First-principles data

cubic SrSnO3 (Pm-3m) / DFT-r2SCAN / shear modulus (VRH average) 100.8 GPa / Hill Young's modulus E_H 251.6 GPa / elastic tensor component C11 323.3 GPa / elastic tensor component C12 88.02 GPa / elastic tensor component C44 90.92 GPa / Hill-averaged Poisson ratio 0.248
BaBiO2I (I4mm) / AM05 / calculated lowest direct bandgap 2.180 eV
CsMgFe2I8 (P1) / r²SCAN+U+rVV10 / principal EFG component V_zz at the Cs site 1.40 ×10²¹ V/m² / quadrupole asymmetry parameter for cesium 0.17 / unsigned quadrupole coupling constant (QCC) of Cs 0.116 MHz / highest Cs NQR frequency 0.025 MHz / principal EFG component V_zz at the Mg site 0.31 ×10²¹ V/m² / quadrupole asymmetry parameter for magnesium 0.26
C8H10BN (P21) / DFT-HSE06 / calculated band gap E_g 2.14 eV
Na3AgAu2Se3 (P21/m) / r²SCANh / calculated lowest direct bandgap 2.84 eV / calculated band gap with SOC 2.30 eV / ρ 5.00 g cm⁻³ / ΔE vs. competing phases 38 meV atom⁻¹
perovskite KCoF3 (Pm-3m) / vdW-DF-cx / ΔH_f -2.23 eV/atom
Gd5Si3 on Si(001), with segregated As / r²SCAN with HSE06 band edges (remark: this method failed its lab check; 4f levels left out) / Schottky barrier height for electrons 0.16 eV / Schottky barrier height for holes 0.96 eV
Tl2SnH5F (I4mm) / DFT-PBEsol / strong-absorption edge at α = 10 × 10⁴ cm⁻¹ 2.858 eV / reflectivity at 589 nm 23.62 % / refractive index at 589 nm 2.873 / extinction coefficient κ (λ = 589 nm) 0.214 / refractive index at 193 nm 1.322 / extinction coefficient κ (λ = 193 nm) 2.102
Nb2In2C (P-3m1) / r²SCAN+rVV10 / ρ 8.19 g cm⁻³ / ΔE vs. competing phases 111 meV atom⁻¹ / cohesive energy E_c 5.63 eV/atom / density of states at the Fermi level 0.71 per eV per atom
TiCuAl3 (I4mm) / PBEsol+DMFT / maximum PM-phase persistent d-shell moment 0.116 Bohr magnetons / maximum instantaneous local moment of a d shell 1.640 Bohr magnetons / quasiparticle mass enhancement 1.088
InAlBP3 (Imm2) / DFT-r2SCAN / cell length a 3.669 Å / length of lattice vector b 3.698 Å / lattice constant c 16.64 Å / ρ 3.611 g cm⁻³ / mean nearest-neighbour (NN) spacing 2.246 Å
Bi2B8O15 (P21) / DFT-r2SCAN / average electron effective mass 2.00 m_e
MgAl2 (I41/amd) / DFT-r2SCAN / EPC constant λ 0.46 / proportion of the total e-ph coupling strength λ carried by the three lowest-lying branches 13 % / T_c 1.0 K / T_c (anisotropic) 1.1 K / Tc (McMillan) 1.2 K / Allen–Dynes T_c 1.2 K
Sr2Ag4ZnGa3 (P-4m2) / DFT-r2SCAN / unscreened intraband plasma energy 5.23 eV / lowest principal unscreened plasma frequency 4.44 eV / lowest-energy plasmon 10.03 eV / quasi-static Q_LSPR (−ε_1/ε_2) at 633 nm 1.2 / opaque-surface solar absorptance α_sol 26 % / visible light transmittance of a 10 nm film 34 %
CaMoO3 (P21/c) / r²SCAN+U / avg. Bader vol. (Ca) 11.4 Å^3 / avg. Bader vol. (Mo) 10.4 Å^3 / avg. Bader vol. (O) 12.7 Å^3
Sr2ZrWO6 (P-1) / DFT-HSE06 / calculated lowest direct bandgap 0.93 eV
PdNi2Sn4 (R-3m), under 16 GPa / DFT-HSE06 / density of states N(E) averaged over approximately E_F ± 0.2 eV 0.238 states/eV per atom
B2NP (I-42d), at 1.5 GPa / M08-SO / calculated band gap E_g 5.84 eV
Au13Ge2 (P-1) / DFT-r2SCAN / orbital-resolved DOS at E_F for Au 5d (eV⁻¹ per Au atom) 0.079 / orbital-resolved DOS at E_F for Ge 4s (eV⁻¹ per Ge atom) 0.054 / orbital-resolved DOS at E_F for Ge 4p (eV⁻¹ per Ge atom) 0.42
Pt3Cu6Au (P21/m) / DFT-r2SCAN / nearest-neighbour Pt–Cu distance 2.55 Å / d_NN(Cu–Cu) 2.57 Å / nearest-neighbour Cu–Au distance 2.60 Å
CsNp(PO4)2 (P-3) / DFT-r2SCAN / Np-projected spin moment magnitude from a calculation with spin-orbit coupling 1.66 Bohr magnetons / total spin mag. moment incl. SO coupling 1.79 μB per formula unit
ZnSc2O4 (Fd-3m), native Zn interstitial / DFT-HSE06 (remark: further charges may be stable) / transition level (0/+2) above E_v 4.51 eV / transition level (0/+2) below E_c 0.37 eV
amorphous ZnO–SnO2 (74 mol% ZnO, 26 mol% SnO2) / r²SCAN+rVV10 (remark: a learned potential made the glass) / harmonic c_V at 100 K 0.207 kJ/(kg K) / harmonic c_V at 150 K 0.297 kJ/(kg K) / harmonic c_V at 200 K 0.365 kJ/(kg K) / harmonic c_V at 250 K 0.414 kJ/(kg K) / harmonic c_V at 300 K 0.449 kJ/(kg K) / harmonic c_V at 400 K 0.493 kJ/(kg K)
Bi2Sn2Te5 (P-3m1) / r²SCAN+rVV10 / mean atoms-in-molecules (AIM) charge on Bi 0.75 e / mean atoms-in-molecules (AIM) charge on Sn 0.70 e / mean atoms-in-molecules (AIM) charge on Te -0.58 e
Pt3Ni4Al7 (P4/mmm), Ga incorporated on the Al sublattice (site 4 of 4), doped with 14.3% gallium / DFT-r2SCAN / cell length a 2.952 Å / lattice constant c 20.74 Å / ⟨d_NN⟩ (dopant site, 14-fold coordination) 2.674 Å / ΔV/V (per-atom volumes) 0.170 %
Mn2TaAl (P4/mmm) / DFT-r2SCAN (remark: metallic, and in good metals electrons carry most of the heat) / bulk-to-shear modulus ratio 1.74 / compressional wave velocity 5.13 km s⁻¹ / sound velocity v_T (shear mode) 2.92 km s⁻¹ / v_m 3.25 km s⁻¹ / Debye temperature (Θ_D) 397 K / κ_L,min 1.0 W m⁻¹ K⁻¹
Gd3NiAlS7 (P63) / DFT-r2SCAN / valence-band hole effective mass within the ab plane 4.6 m_e / effective mass of holes in the c direction 2.9 m_e
CaAu2Ge (Cmcm) / DFT-r2SCAN / orbital-resolved DOS at E_F for Ca 3d (eV⁻¹ per Ca atom) 0.29 / orbital-resolved DOS at E_F for Au 5d (eV⁻¹ per Au atom) 0.090 / orbital-resolved DOS at E_F for Ge 4s (eV⁻¹ per Ge atom) 0.039 / orbital-resolved DOS at E_F for Ge 4p (eV⁻¹ per Ge atom) 0.47
Mn2Pt9Zn (P4/mmm) / DFT-r2SCAN / calculated band gap E_g 0.00 eV
Cu2MnSn (Fm-3m) / DFT-r2SCAN / site-resolved magnetic moment (Mn) 3.98 Bohr magnetons; vs lab value: ordered moment 4.1 μB (Heusler, for Mn)
VIr2Zn (P4/mmm) / DFT-r2SCAN / rigidity modulus 107 GPa / elastic modulus 280 GPa / Poisson's ratio 0.31 / ρ 15.2 g cm⁻³ / bulk modulus of elasticity 246 GPa / universal elastic anisotropy index 1.1
(010) Hf5Sn2 surface (Cmcm) / the study of adsorption in HSE06 (starting from r²SCAN's structures) / adsorption energy E_ads of H at the HSE06 level -0.312 eV